## NaPoSe2 [I41/amd]
DFT-PBEsol results
unit cell volume (16 atoms): 422.9 Å³

## Al₂GaInO₆ [#146]
DFT-PBEsol results
unit cell volume (hexagonal axes): 291.3 Å³
number of formula units Z: 3
volume per atom: 9.710 Å³